## PbBiSbO6 (space group P-31c)
DFT-r2SCAN results
field gradient Vzz (Sb): 4.16 ×10²¹ V/m²
field gradient's asymmetry (Sb): 0.00
quadrupole coupling size (Sb): 54.6 MHz
highest NQR line (Sb): 16.4 MHz
field gradient Vzz (O): -10.5 ×10²¹ V/m²
field gradient's asymmetry (O): 0.29

## HgRbTe (space group Imm2)
r²SCAN+rVV10 results
field gradient Vzz (Te): -36.9 ×10²¹ V/m²
field gradient's asymmetry (Te): 0.43

## TiNbMoGa (space group P4mm)
DFT-r2SCAN results
field gradient Vzz (Ti): -1.02 ×10²¹ V/m²
field gradient's asymmetry (Ti): 0.00
quadrupole coupling size (Ti): 6.07 MHz
highest NQR line (Ti): 1.30 MHz
field gradient Vzz (Nb): -1.41 ×10²¹ V/m²
field gradient's asymmetry (Nb): 0.00

## C12H12CuN8 (space group P-1)
r²SCAN+rVV10 results
field gradient Vzz (Cu): -8.65 ×10²¹ V/m²
field gradient's asymmetry (Cu): 0.16
quadrupole coupling size (Cu): 46.0 MHz
highest NQR line (Cu): 23.1 MHz

## CaMg₂Si₂Sr (space group P-3m1)
DFT-r2SCAN results
field gradient Vzz (Sr): -1.17 ×10²¹ V/m²
field gradient's asymmetry (Sr): 0.00
quadrupole coupling size (Sr): 8.66 MHz
highest NQR line (Sr): 1.44 MHz
field gradient Vzz (Ca): 0.11 ×10²¹ V/m²
field gradient's asymmetry (Ca): 0.00

## Ag₃F₆Sr (space group Cmmm)
DFT-r2SCAN results
field gradient Vzz (Sr): 3.82 ×10²¹ V/m²
field gradient's asymmetry (Sr): 0.77
quadrupole coupling size (Sr): 28.1 MHz
highest NQR line (Sr): 4.46 MHz

## Zr4Fe3Al16 (space group P4/mmm)
DFT-r2SCAN results
field gradient Vzz (Zr): 3.01 ×10²¹ V/m²
field gradient's asymmetry (Zr): 0.15
quadrupole coupling size (Zr): 12.8 MHz
highest NQR line (Zr): 3.83 MHz

## MnFe3Ga (space group P21/m)
DFT-r2SCAN results
field gradient Vzz (Mn): 2.14 ×10²¹ V/m²
field gradient's asymmetry (Mn): 0.40
quadrupole coupling size (Mn): 17.1 MHz
highest NQR line (Mn): 4.96 MHz
field gradient Vzz (Ga): 0.70 ×10²¹ V/m²
field gradient's asymmetry (Ga): 0.19

## La4SbTe3 (space group I4/mmm)
r²SCAN+rVV10 results
field gradient Vzz (Sb): -2.40 ×10²¹ V/m²
field gradient's asymmetry (Sb): 0.00
quadrupole coupling size (Sb): 31.5 MHz
highest NQR line (Sb): 9.45 MHz

## CoPdY₂ (space group P4/mmm)
DFT-r2SCAN results
field gradient Vzz (Pd): -4.25 ×10²¹ V/m²
field gradient's asymmetry (Pd): 0.00
quadrupole coupling size (Pd): 67.9 MHz
highest NQR line (Pd): 20.4 MHz

## AgCl₆W (space group P-1)
r²SCAN+U+rVV10 results
field gradient Vzz (Ag): -3.02 ×10²¹ V/m²
field gradient's asymmetry (Ag): 0.82
field gradient Vzz (W): 26.3 ×10²¹ V/m²
field gradient's asymmetry (W): 0.26

## Cl₆CsNpTl₂ (space group P2₁/c)
r²SCAN+U results
field gradient Vzz (Cs): -7.28 ×10²¹ V/m²
field gradient's asymmetry (Cs): 0.39
quadrupole coupling size (Cs): 0.604 MHz
highest NQR line (Cs): 0.127 MHz
field gradient Vzz (Tl): 2.89 ×10²¹ V/m²
field gradient's asymmetry (Tl): 0.20

## LiNaS₄Sb₂ (space group C2)
DFT-r2SCAN results
field gradient Vzz (Na): 0.21 ×10²¹ V/m²
field gradient's asymmetry (Na): 0.16
quadrupole coupling size (Na): 0.529 MHz
highest NQR line (Na): 0.266 MHz
field gradient Vzz (Li): 0.047 ×10²¹ V/m²
field gradient's asymmetry (Li): 0.87

## AgGaI₄O₁₂ (space group P-1)
r²SCAN+rVV10 results
field gradient Vzz (Ag): 4.99 ×10²¹ V/m²
field gradient's asymmetry (Ag): 0.81
field gradient Vzz (Ga): -2.72 ×10²¹ V/m²
field gradient's asymmetry (Ga): 0.54
quadrupole coupling size (Ga): 11.2 MHz
highest NQR line (Ga): 5.89 MHz

## double perovskite La₂NiO₆Ru
r²SCAN+U results
field gradient Vzz (La): -10.8 ×10²¹ V/m²
field gradient's asymmetry (La): 0.57
quadrupole coupling size (La): 53.6 MHz
highest NQR line (La): 11.1 MHz
field gradient Vzz (Ni): 0.56 ×10²¹ V/m²
field gradient's asymmetry (Ni): 0.98

## CaF₆Pa (space group Fm-3m)
DFT-r2SCAN results
field gradient Vzz (Ca): 0.00 ×10²¹ V/m²
field gradient Vzz (Pa): 0.00 ×10²¹ V/m²
field gradient Vzz (F): 3.06 ×10²¹ V/m²
field gradient's asymmetry (F): 0.00

## Fe₂Mg₃Y₄ (space group P2/m)
DFT-r2SCAN results
field gradient Vzz (Fe): -3.78 ×10²¹ V/m²
field gradient's asymmetry (Fe): 0.32

## BiPSi (space group P3m1)
r²SCAN+rVV10 results
field gradient Vzz (P): -4.11 ×10²¹ V/m²
field gradient's asymmetry (P): 0.01

## Bi₄Pt₂Sr (space group P4₂/mnm)
r²SCAN+rVV10 results
field gradient Vzz (Sr): -3.13 ×10²¹ V/m²
field gradient's asymmetry (Sr): 0.88
quadrupole coupling size (Sr): 23.0 MHz
highest NQR line (Sr): 3.59 MHz
field gradient Vzz (Bi): -23.4 ×10²¹ V/m²
field gradient's asymmetry (Bi): 0.26

## IrRhVW (space group I-4m2)
DFT-r2SCAN results
field gradient Vzz (V): 2.39 ×10²¹ V/m²
field gradient's asymmetry (V): 0.00
quadrupole coupling size (V): 3.00 MHz
highest NQR line (V): 0.643 MHz
field gradient's asymmetry (W): 0.00

## La2ZnGa4Al3 (space group P-4m2)
DFT-r2SCAN results
field gradient Vzz (La): 4.13 ×10²¹ V/m²
field gradient's asymmetry (La): 0.23
quadrupole coupling size (La): 20.6 MHz
highest NQR line (La): 4.38 MHz
field gradient Vzz (Zn): -3.11 ×10²¹ V/m²
field gradient's asymmetry (Zn): 0.00

## GaLa₄SeTe₂ (space group P2/m)
r²SCAN+rVV10 results
field gradient Vzz (Ga): 1.34 ×10²¹ V/m²
field gradient's asymmetry (Ga): 0.60
quadrupole coupling size (Ga): 5.53 MHz
highest NQR line (Ga): 2.93 MHz
field gradient Vzz (Se): -2.09 ×10²¹ V/m²
field gradient's asymmetry (Se): 0.01

## Au₂Ca₂Ga (space group Immm)
DFT-r2SCAN results
field gradient Vzz (Ca): 1.33 ×10²¹ V/m²
field gradient's asymmetry (Ca): 0.82
quadrupole coupling size (Ca): 1.31 MHz
highest NQR line (Ca): 0.261 MHz
field gradient Vzz (Ga): 1.84 ×10²¹ V/m²
field gradient's asymmetry (Ga): 0.83

## NaCaBiBr6 (space group P-31c)
r²SCAN+rVV10 results
field gradient Vzz (Br): 20.4 ×10²¹ V/m²
field gradient's asymmetry (Br): 0.68
quadrupole coupling size (Br): 152 MHz
highest NQR line (Br): 81.7 MHz